Calculated properties

## tetragonal AlCaSr₂O in P4/mmm
r2SCAN+rVV10 results
shear modulus: 31.4 GPa
Young's modulus: 77.0 GPa
Poisson ratio: 0.23
density: 3.34 g/cm³
hydrostatic bulk modulus: 46.1 GPa
universal anisotropy index: 0.32

## orthorhombic CuTmS₂ in Pnma, at 300 K
r2SCAN results
median free path (heat carriers): 39 nm
median speed (heat carriers): 2.1 km/s
median lifetime (heat carriers): 14 ps

## tetragonal La₄K₅Si₄O₁₆F in I4̄
r2SCAN results
elastic constant (C16): -10.4 GPa

## monoclinic Zn₂Ba₂AsPO in Cm
r2SCAN results
elastic constant (C44): 32.0 GPa
elastic constant (C55): 36.2 GPa
elastic constant (C66): 31.3 GPa
elastic constant (C15): 1.5 GPa
elastic constant (C25): 10.9 GPa
elastic constant (C35): -0.8 GPa

## orthorhombic BeLa₂B₇ in Pmc2₁
r2SCAN results
density: 5.03 g/cm³
energy above competing phases: 39 meV/atom
cohesive energy: 6.02 eV/atom
states at Fermi level: 0.21 per eV per atom

## triclinic C₁₀H₁₅Cl₂N₃Zn in P1̄
r2SCAN+rVV10 results
mean Bader charge (N): -1.26 e
mean Bader charge (H): 0.08 e
mean Bader charge (Zn): 1.22 e
mean Bader charge (C): 0.28 e
mean Bader charge (Cl): -0.71 e

## cubic Ti₂AgS₄ in Fd3̄m
r2SCAN results
mean Bader basin volume (Ag): 20.5 Å³
mean Bader basin volume (Ti): 9.4 Å³
mean Bader basin volume (S): 24.4 Å³

## orthorhombic HgP₂ in Pna2₁, at 300 K
r2SCAN results
lattice thermal conductivity (a): 2.0 W/(m K)
lattice thermal conductivity (b): 1.3 W/(m K)
lattice thermal conductivity (c): 2.4 W/(m K)

## triclinic SnCu₂KF₈ in P1̄
r2SCAN+U results
sizes of spin moments (with spin-orbit coupling, Cu): 0.41 μB
net spin moment (with spin-orbit coupling): 0.99 μB per formula unit

## tetragonal Sn₄Ir₄In₂Ba in I4̄2m, point defect Pb_Sn, 1 in 12
r2SCAN+rVV10+SOC results
remark: doubtful: it includes the strain energy of another functional's geometry
substitution energy: 0.75 eV

## orthorhombic AlMgLa₃SrO₈ in Amm2
r2SCAN results
powder d: 1.60 pm/V
largest d with pump and harmonic polarised alike: 2.13 pm/V
Miller ratio: 0.047 pm/V

## tetragonal Ga₂AuNiBa in P4/nmm
r2SCAN results
states at Fermi level with spin-orbit coupling: 0.54 per eV per atom

## Ag3NbS2TeSe in Cm, -2% biaxial strain in the (001) plane
r2SCAN results
lowest optical phonon at the zone centre (negative if imaginary): 37.34 cm⁻¹
mean electronic relative permittivity: 5.631
long-wavelength refractive index (mean over directions): 2.373

## Cu2Ga2Te3Se in C2, electrons
r2SCAN + SOC results
remark: The undoped crystal's own electrons and holes change the coefficient by 10 μV/K or more up to 10¹⁸ per cm³ at 900 K, and the second set's often at heavier doping and lower temperature too. Those values hang on the gap, and on giving electrons and holes the same relaxation time. r2SCAN usually makes a gap too narrow. HSE06 gives these bands a gap of 1.19 eV
highest power factor over relaxation time (with a coefficient of at least 100 microvolt per K, 300 K): 3.5 ×10¹⁰ W/(m K² s)
highest power factor over relaxation time (with a coefficient of at least 100 microvolt per K, 600 K): 18 ×10¹⁰ W/(m K² s)
highest power factor over relaxation time (with a coefficient of at least 100 microvolt per K, 900 K): 44 ×10¹⁰ W/(m K² s)

## tetragonal FeTc₂B₂ in P4/mbm, double counting: fixed, kelvin: 600
r2SCAN+DMFT at 600 K with a fixed double counting results
magnetic ions' share of the states at the poorer edge of the gap by DMFT, taken as 0 if there is no gap or a wide band sets it: 0.00 %

## monoclinic MoGa₂InO₆ in C2/c
r2SCAN+U results
energy above hull: 17 meV/atom
density: 6.10 g/cm³

## 3C-silicon carbide, interstitial Mg (Mgᵢ) diffusion, +2 charge state
HSE06 results
remark: this method missed its lab check
migration barrier (in all three dimensions): 2.61 eV

## MnC6H2O4N2·2H2O in P-1
r2SCAN+rVV10 results
mean electron mass: 2.10 electron masses

## orthorhombic Be₁₅Si₂P₁₀ in Imm2
r2SCAN results
density: 2.26 g/cm³
cohesive energy: 3.97 eV/atom
states at Fermi level: 0.054 per eV per atom

## tetragonal Ga₁₀AgLa₂ in I4/mmm
r2SCAN results
reflectance (450 nm): 64 %
reflectance (550 nm): 62 %
reflectance (633 nm): 64 %
reflectance (650 nm): 64 %

## tetragonal GaLa₂KO₅ in I4/mcm
r2SCAN shifted to the HSE06 gap results
refractive index at 589 nm (across c): 1.97
refractive index at 589 nm (along c): 1.92

## CsPb2TiCl8 in P-1
r2SCAN+U+rVV10 results
electron density of states mass: 4.3 m_e
effective density of conduction states at 300 K: 2.2e+20 per cm³
distance to the next conduction band of its spin: 0.03 eV
distance to the conduction bottom of the other spin: 0.54 eV
hole mass: 7.5 m_e
hole density of states mass: 3.8 m_e

## InGaN (In fraction 0.633) in P6₃mc, random mixed crystal
r2SCAN results
mixing energy: 40.0 meV/atom
interaction parameter: 0.344 eV per shared site
density: 6.70 g/cm³
volume above Vegard's law: -0.2 %

## trigonal Ag₂LaSrSi₂ in P3̄m1
HSE06 results
bulk modulus: 63 GPa

## CoInTiS3 in P21/m
HSE06 results
theoretical least direct gap: 1.18 eV

## tetragonal Pt₆NbTi in P4/mmm
PBEsol results
lowest optical phonon at the zone centre (negative if imaginary): 86.65 cm⁻¹
resistivity from phonons at 300 K (in the basal plane): 42.39 μΩ cm
resistivity from phonons at 300 K (along c): 57.22 μΩ cm
electron-phonon coupling constant λ: 0.366
electrons' mean free path at 300 K: 3.709 nm

## β′-ZnAu
r2SCAN results
wavelength (dip in reflectance): 580 nm
reflectance (dip in reflectance): 65 %

## monoclinic Sr₃LaC₂N₄F₅ in Cm
r2SCAN shifted to the HSE06 gap results
refractive index at long wavelengths: 1.75
electronic permittivity: 3.06
refractive index at 589 nm: 1.77
birefringence at long wavelengths: 0.235
birefringence at 589 nm: 0.257
Abbe number: 43

## orthorhombic MoHfSi in Pnma
r2SCAN results
shear modulus: 113 GPa
Young's modulus: 285 GPa

## tetragonal Cu₂CaSb₂ in I4/mmm
r2SCAN results
energy of formation: -0.37 eV per atom

## monoclinic lithium manganese sulfate (Li₂Mn(SO₄)₂) in P2₁/c
r2SCAN+U results
hole mass (at 6° from a): 24 m_e
hole mass (along b): 34 m_e

## monoclinic molybdenum oxytrichloride (MoOCl₃) in P2₁/c
r2SCAN+U+rVV10 results
electron mass (along c): 7.6 m_e